Calculated properties

Formula & Space group & Functional & min. optical phonon freq. at Γ (imag. as negative) [cm-1] \\
\hline
cubic NbZn2 & Fd-3m & PET-MAD-S 1.6 (machine-learned potential) & 101.0 \\